Task: estimate the r²SCAN+rVV10 result for KNaAs3 [Fmmm].
Answer: average Bader charge of K 0.78 e, average Bader charge of Na 0.84 e and average Bader charge of As -0.54 e

Task: estimate the r²SCAN+U result for CuRuO4 [Pnc2].
Answer: average Bader charge of Cu 1.35 e, average Bader charge of Ru 2.20 e and average Bader charge of O -0.89 e

Task: estimate the r²SCAN+rVV10 result for Ag2HgGeTe4 [I-4].
Answer: average Bader charge of Ag 0.14 e, average Bader charge of Hg 0.15 e, average Bader charge of Ge 0.47 e and average Bader charge of Te -0.23 e

Q: What does DFT-r2SCAN give for Sr2AgAu2 [Immm]?
A: The average Bader charge of Sr is 1.37 e, the average Bader charge of Ag is -0.47 e and the average Bader charge of Au is -1.13 e.

Task: estimate the DFT-r2SCAN result for Rb2HgB9Se9 [P-1].
Answer: average Bader charge of Rb 0.86 e, average Bader charge of Hg 0.42 e, average Bader charge of B 0.50 e and average Bader charge of Se -0.74 e

Q: What does DFT-r2SCAN give for ZrAl2B28 [P1]?
A: The average Bader charge of Zr is 1.73 e, the average Bader charge of Al is 2.24 e and the average Bader charge of B is -0.22 e.

Q: What does r²SCAN+rVV10 give for Ni(NH3)4(SCN)2 [C2/m]?
A: The average Bader charge of Ni is 1.28 e, the average Bader charge of C is 0.53 e, the average Bader charge of N is -1.22 e, the average Bader charge of H is 0.40 e and the average Bader charge of S is 0.08 e.

Q: What does DFT-r2SCAN give for Nb3PN [Cmcm]?
A: The average Bader charge of Nb is 1.14 e, the average Bader charge of P is -1.66 e and the average Bader charge of N is -1.74 e.